When Ta3W2N5 in P-6m2 is calculated with DFT-LDA, the density of states within about 0.2 eV of the Fermi level is 0.366 states/eV per atom.